DyY2MnC7 [Cmcm] by PBE → cell volume V 526.7 Å³, number of formula units Z 4
ReRbN$_2$ [No. 227] by r2SCAN → unit-cell volume 631.0 Å³, number of formula units Z 8
PtZn3 [I4/mmm] by vdW-DF3-opt2 → cell volume V 111.7 Å³, number of atoms in the cell 8
Cd$_9$Au$_4$ [No. 139] by r2SCAN → volume of the unit cell (Z = 2) 566.0 Å³
SnRbCsI$_6$ [No. 216] by PBE → volume of the unit cell 1710 Å³, number of formula units Z 4
LaF [No. 194] by r2SCAN → unit cell volume 78.92 Å³, number of formula units Z 2
HgCd$_3$Se$_4$ [No. 8] by PBEsol → volume of the unit cell 452.5 Å³, number of atoms in the cell 16, volume per atom 28.28 Å³
Ga$_2$CoBa [No. 11] by r2SCAN → cell volume (Z = 2) 173.1 Å³
MoP [No. 194] by r2SCAN → cell volume 57.80 Å³, number of atoms in the cell 4, volume per atom 14.45 Å³
AlInSi$_2$Te$_6$ [No. 140] by r²SCAN+rVV10 → unit cell volume 1374 Å³, number of formula units Z 4, volume per atom 34.34 Å³
AgNCO [No. 160] by PET-OMAD-S (machine-learned potential) → volume of the conventional unit cell (hexagonal axes, 12 atoms) 174.5 Å³
LaKTe$_2$ [No. 166] by r2SCAN → unit cell volume (hexagonal axes) 471.5 Å³, number of atoms in the cell 12
Sn$_4$FeMn [No. 83] by r2SCAN → unit cell volume 243.1 Å³, number of formula units Z 2
Zn$_3$GeN [No. 221] by PET-MAD-S 1.6 (machine-learned potential) → volume of the unit cell 70.28 Å³, number of atoms in the cell 5
Hg$_2$Cd$_2$MgS$_5$ [No. 160] by AM05 → unit cell volume (hexagonal axes, 30 atoms) 745.8 Å³, volume per atom 24.86 Å³
NaHI$_2$ [No. 62] by r²SCAN+rVV10 → unit cell volume (Z = 4) 493.1 Å³, volume per atom 30.82 Å³